First-principles data

According to HSE06, BaFeP₂Rh (I-4m2, no. 119) has a volume of the unit cell of 185.9 Å³ and a number of atoms in the cell of 10.

According to vdW-DF2, AlBNP (Pmc2₁, no. 26) has a volume of the unit cell of 99.51 Å³ and a number of atoms in the cell of 8.

According to HISS, Au₆La₂Tl (P-3m1, no. 164) has a volume of the unit cell of 207.3 Å³ and a number of atoms in the cell of 9.

According to r²SCAN, AlNTa₃ (Cmcm, no. 63) has a volume of the unit cell (20 atoms) of 288.4 Å³ and a volume per atom of 14.42 Å³.